Calculated properties

Task: estimate the DFT-r2SCAN result for Sr3V2O8 in R-3m.
Answer: ΔHf -3.12 eV/atom